{"compound": "vendidaite (Al2(SO4)(OH)3Cl·6H2O)", "method": "r2SCAN+rVV10", "H–O nearest-neighbor distance [angstrom]": 0.96, "S–O nearest-neighbor distance [angstrom]": 1.48, "Al–O nearest-neighbor distance [angstrom]": 1.85, "H–Cl nearest-neighbor distance [angstrom]": 2.04}
{"compound": "AuNTiZr2", "space_group": "P4/mmm", "method": "r²SCAN", "Ti–N nearest-neighbor distance [angstrom]": 2.05, "Zr–N nearest-neighbor distance [angstrom]": 2.24, "Zr–Au nearest-neighbor distance [angstrom]": 3.03}
{"compound": "Mo2Fe3Si", "space_group": "P63/mmc", "method": "r²SCAN", "Fe–Fe nearest-neighbor distance [angstrom]": 2.32, "Fe–Si nearest-neighbor distance [angstrom]": 2.41, "Mo–Si nearest-neighbor distance [angstrom]": 2.78}
{"compound": "fluorite O2Pu", "method": "r2SCAN+U", "Pu–O nearest-neighbor distance [angstrom]": 2.34}
{"compound": "Cu3O6Ru", "space_group": "R-3", "method": "r²SCAN", "Cu–O nearest-neighbor distance [angstrom]": 1.89, "Ru–O nearest-neighbor distance [angstrom]": 1.95}
{"compound": "CdCrF6Tl", "space_group": "Imma", "method": "r2SCAN+U", "Cr–F nearest-neighbor distance [angstrom]": 1.90, "Cd–F nearest-neighbor distance [angstrom]": 2.15, "Tl–F nearest-neighbor distance [angstrom]": 2.93}
{"compound": "Mg5Sb3", "space_group": "Cm", "method": "r2SCAN+rVV10", "Mg–Sb nearest-neighbor distance [angstrom]": 2.81, "Mg–Mg nearest-neighbor distance [angstrom]": 2.84}
{"compound": "BaP6N12H4", "space_group": "Fmm2", "method": "r²SCAN", "N–H nearest-neighbor distance [angstrom]": 1.02, "P–N nearest-neighbor distance [angstrom]": 1.59, "Ba–N nearest-neighbor distance [angstrom]": 2.81}